La2ThS5 (Pnma) (at 300 K) was studied in r2SCAN meta-GGA, where its lattice contribution to the thermal conductivity equals 2.4 W/mK, its isotopically pure lattice thermal conductivity equals 2.4 W/mK, its lattice thermal conductivity at a grain size of 100 nm equals 1.6 W/mK, its thermal diffusivity due to phonons equals 1.5 mm²/s, its constant-volume heat capacity equals 1.58 MJ/(m³ K) and its anharmonic linewidth/frequency (heat-capacity-weighted, %) equals 2.1.
ZrHf7O16 (P1) (at a temperature of 600 K) was studied in r2SCAN meta-GGA, where its lattice contribution to the thermal conductivity equals 4.7 W/mK, its isotopically pure lattice thermal conductivity equals 4.7 W/mK, its lattice thermal conductivity at a grain size of 100 nm equals 3.7 W/mK, its thermal diffusivity due to phonons equals 1.4 mm²/s, its constant-volume heat capacity equals 3.43 MJ/(m³ K) and its anharmonic linewidth/frequency (heat-capacity-weighted, %) equals 3.9.
AuMnO3 (P21/m) (at a temperature of 300 K) was studied in r2SCAN+U, where its lattice contribution to the thermal conductivity equals 24 W/mK, its isotopically pure lattice thermal conductivity equals 24 W/mK, its lattice thermal conductivity at a grain size of 100 nm equals 13 W/mK, its thermal diffusivity due to phonons equals 10 mm²/s, its constant-volume heat capacity equals 2.38 MJ/(m³ K) and its anharmonic linewidth/frequency (heat-capacity-weighted, %) equals 0.88.
Within r2SCAN+rVV10, TlNdTe2 (R-3m) (at 300 K) is found to have a lattice contribution to the thermal conductivity of 1.3 W/mK, an isotopically pure lattice thermal conductivity of 1.3 W/mK, a lattice thermal conductivity at a grain size of 100 nm of 0.96 W/mK, a thermal diffusivity due to phonons of 1.1 mm²/s, a constant-volume heat capacity of 1.14 MJ/(m³ K) and an anharmonic linewidth/frequency (heat-capacity-weighted, %) of 3.4.
Within r2SCAN+U, iron metagermanate clinopyroxene (at a temperature of 600 K) is found to have a lattice contribution to the thermal conductivity of 3.8 W/mK, an isotopically pure lattice thermal conductivity of 3.8 W/mK, a lattice thermal conductivity at a grain size of 100 nm of 3.0 W/mK, a thermal diffusivity due to phonons of 1.2 mm²/s, a constant-volume heat capacity of 3.31 MJ/(m³ K) and an anharmonic linewidth/frequency (heat-capacity-weighted, %) of 3.8.
Fe3B2O6 (Pnnm) (at a temperature of 600 K) was studied in r2SCAN+U, where its lattice contribution to the thermal conductivity equals 2.6 W/mK, its isotopically pure lattice thermal conductivity equals 2.7 W/mK, its lattice thermal conductivity at a grain size of 100 nm equals 2.3 W/mK, its thermal diffusivity due to phonons equals 0.73 mm²/s, its constant-volume heat capacity equals 3.61 MJ/(m³ K) and its anharmonic linewidth/frequency (heat-capacity-weighted, %) equals 5.9.
Hf2La2O5Se2 (I4/mmm) (at a temperature of 600 K) was studied in r2SCAN meta-GGA, where its lattice thermal conductivity along the a axis equals 4.9 W/mK, its lattice thermal conductivity κl in the b direction equals 4.9 W/mK and its lattice thermal conductivity along the c axis equals 1.7 W/mK.
Within r2SCAN+rVV10, tetradymite-type Bi2TeSe2 (at a temperature of 600 K) is found to have a lattice contribution to the thermal conductivity of 0.89 W/mK, an isotopically pure lattice thermal conductivity of 0.89 W/mK, a lattice thermal conductivity at a grain size of 100 nm of 0.74 W/mK, a thermal diffusivity due to phonons of 0.67 mm²/s, a constant-volume heat capacity of 1.33 MJ/(m³ K) and an anharmonic linewidth/frequency (heat-capacity-weighted, %) of 7.7.
Within r2SCAN meta-GGA, La2N2S (C2/c) (at a temperature of 300 K) is found to have a lattice thermal conductivity along the a axis of 3.1 W/mK, a lattice thermal conductivity κl in the b direction of 3.4 W/mK and a lattice thermal conductivity along the c axis of 3.5 W/mK.
GaDy3S6 (Cmc21) (at a temperature of 600 K) was studied in r2SCAN meta-GGA, where its lattice contribution to the thermal conductivity equals 1.7 W/mK, its isotopically pure lattice thermal conductivity equals 1.7 W/mK, its lattice thermal conductivity at a grain size of 100 nm equals 1.3 W/mK, its thermal diffusivity due to phonons equals 0.96 mm²/s, its constant-volume heat capacity equals 1.78 MJ/(m³ K) and its anharmonic linewidth/frequency (heat-capacity-weighted, %) equals 3.5.
Within r2SCAN+rVV10, AlGa4Sb5 (R3m) (at a temperature of 300 K) is found to have a lattice contribution to the thermal conductivity of 31 W/mK, an isotopically pure lattice thermal conductivity of 32 W/mK, a lattice thermal conductivity at a grain size of 100 nm of 9.0 W/mK, a thermal diffusivity due to phonons of 23 mm²/s, a constant-volume heat capacity of 1.37 MJ/(m³ K) and an anharmonic linewidth/frequency (heat-capacity-weighted, %) of 0.45.
Within r2SCAN meta-GGA, Cr4InNiS8 (F-43m) (at a temperature of 300 K) is found to have a lattice contribution to the thermal conductivity of 11 W/mK, an isotopically pure lattice thermal conductivity of 11 W/mK, a lattice thermal conductivity at a grain size of 100 nm of 5.5 W/mK, a thermal diffusivity due to phonons of 5.4 mm²/s, a constant-volume heat capacity of 2.02 MJ/(m³ K) and an anharmonic linewidth/frequency (heat-capacity-weighted, %) of 0.72.